DFT results

With r2SCAN+rVV10, we obtain for BiGaSe3 [P21/m] (remark: elastically unstable) a single-crystal elastic constant C11 of 45.9 GPa, a single-crystal elastic constant C12 of 10.1 GPa, a single-crystal elastic constant C13 of 9.2 GPa, a single-crystal elastic constant C22 of 65.1 GPa, a single-crystal elastic constant C23 of 14.0 GPa and a single-crystal elastic constant C33 of 43.7 GPa.
Calculations on Cu$_3$InMg$_2$ [P6$_3$/mmc] with r2SCAN yield a reflectivity at 450 nm of 67 %, a reflectivity at 550 nm of 73 %, a reflectivity at 633 nm of 71 % and a reflectivity at 650 nm of 70 %.
With HSEsol, we obtain for Cd$_2$MgSe$_3$(10-10) [P-3m1] (13.7 Å thick film) a surface EA of 5.0 eV.
Calculations on valence-band holes in As$_4$Ni$_2$Pd$_2$Ti$_2$Zr [Pm] with r2SCAN with spin–orbit coupling (remark: The undoped crystal's own electrons and holes change the coefficient by 10 μV/K or more up to 10²⁰ per cm³ at 300 K, up to 10²¹ at 600 K and up to 10²¹ at 900 K, and the second set's often at heavier doping and lower temperature too. Those values, of which some even have their sign reversed, hang on the overlap, and on giving electrons and holes the same relaxation time. r2SCAN can close a real gap. HSE06 gives these bands no gap) yield a thermoelectric power at 900 K and a carrier density of 1e+18 cm⁻³ of 3 μV K⁻¹, a thermoelectric power at 900 K and a carrier density of 1e+19 cm⁻³ of 3 μV K⁻¹, a thermoelectric power at 900 K and a carrier density of 1e+20 cm⁻³ of 6 μV K⁻¹ and a thermoelectric power at 900 K and a carrier density of 1e+21 cm⁻³ of 30 μV K⁻¹.
With r2SCAN, we obtain for RhSc$_5$ [C2/m] a number of 3d electrons per scandium atom in filled states of 1.8, an occupied Sc 3d band center relative to the Fermi level of -1.22 eV, a number of 4d electrons per rhodium atom in filled states of 8.4 and an occupied Rh 4d band center relative to the Fermi level of -2.94 eV.
Calculations on OSn [I4/m] with r2SCAN+rVV10 shifted to the HSE06 gap yield a calculated absorption onset relative to the band gap of 0.24 eV, an E$_{onset}$ (direct absorption, α = 10/μm) of 2.97 eV, an absorption coefficient at 589 nm from direct transitions of 4.8 per μm and a limiting efficiency of a 0.5-micrometre-thick solar cell based on the direct absorption spectrum of 21.6 %.
With r2SCAN, we obtain for Rb2Ti4O9 [C2/m] a separation between the self-trapped electron level and the bottom of the conduction band of 1.25 eV and an electron self-trapping energy of 0.45 eV.
With r2SCAN, we obtain for holmium nickel phosphide (HoNi2P2) [I4/mmm] a mean ε2 over 800–2500 nm (interband only, no Drude term) of 26.